Simulation summary

hexagonal RhKO2 (P63/mmc, hexagonal) by r2SCAN meta-GGA => electron effective mass m* 1.60 mₑ
YSc3O6 (Ia-3), interstitial Sc by DD-RSH-CAM => ε(3+/2+) − Ev 5.43 eV, Ec − ε(3+/2+) 1.64 eV, ε(2+/+) − Ev 5.70 eV, Ec − ε(2+/+) 1.36 eV, ε(+/0) − Ev 6.53 eV, Ec − ε(+/0) 0.54 eV
Hf2Pd3Cu (P4mm) by r2SCAN meta-GGA => density of states at the Fermi level with spin-orbit coupling 0.30 per eV per atom
monoclinic C20H17N3 (P21, monoclinic) by r²SCAN+rVV10 => effective hole mass parallel to b 3.0 mₑ, hole effective mass along the c axis 8.4 mₑ
triclinic ScPSe3S (P-1, triclinic), sulfur vacancy, Δμ at the growth limit of lowest defect ΔHf by r²SCAN+rVV10 with HSE06 band edges (remark: further charges may be stable) => formation energy (charge +2, Fermi level at VBM) 0.49 eV, formation energy (charge 0, Fermi level at VBM) 1.08 eV
Mn5FeGe3 (P63/mcm) by r2SCAN meta-GGA => Ge 4p PDOS per atom integrated over occupied states 3.4, occupied Ge 4p band center relative to the Fermi level -4.07 eV
orthorhombic ScCuSb2S5 (Cmc21, orthorhombic), antimony-on-scandium antisite by DD-RSH-CAM (remark: further charges may be stable) => ε(2+/0) − Ev 0.45 eV, Ec − ε(2+/0) 1.23 eV
trigonal Bi2AuAgSr2 (P3m1, trigonal) by r²SCAN+rVV10 => formation energy from the elements -0.77 eV per atom
hexagonal PdRb4 (P63/m, hexagonal) by r²SCAN+rVV10 => net magnetization 0.00 μ_B/atom
orthorhombic Al2Sr2O5 (Ima2, orthorhombic) by r2SCAN meta-GGA (remark: signs depend on the cell's orientation) => ionic contribution to the Pockels coefficient r33 -0.82 pm/V, ionic contribution to the Pockels coefficient r51 -0.71 pm/V, ionic contribution to the Pockels coefficient r13 0.27 pm/V, ionic contribution to the Pockels coefficient r42 0.09 pm/V, ionic contribution to the Pockels coefficient r23 -0.22 pm/V
monoclinic Pt8Ni2Ti (C2/m, monoclinic) by r2SCAN meta-GGA => electronic DOS at the Fermi energy 0.90 per eV per atom
NaHf2NS2 (P-3m1) by r2SCAN meta-GGA => volume per atom 16.3 A^3/atom
rhombohedral Sn7Se5Te2 (R-3m, rhombohedral), lattice parameters set to Pb7Se5Te2 values by DFT (PBEsol) => minimum optical phonon frequency ω_min at the Γ point (imaginary modes negative) -55.90 cm-1
triclinic Fe2CoKBr8 (P1, triclinic) by r²SCAN+U+rVV10 shifted to the HSE06 gap => long-wavelength refractive index 1.98, electronic dielectric constant 3.90, index of refraction at 589 nm 2.11, birefringence Δn at long wavelengths 0.036, birefringence (λ = 589 nm) 0.053, photon energy at which the direct absorption coefficient reaches 1 μm⁻¹ 1.66 eV
amorphous As39Ge30Se31 by r²SCAN+rVV10 (remark: a learned potential made the glass) => average As Born effective charge Z* -0.11 e, average Ge Born effective charge Z* 1.86 e, average Se Born effective charge Z* -1.66 e
monoclinic Al5N2PAs2 (Cm, monoclinic) by PET-OMat-S (machine-learned potential) => minimum optical phonon frequency ω_min at the Γ point (imaginary modes negative) 81.00 cm-1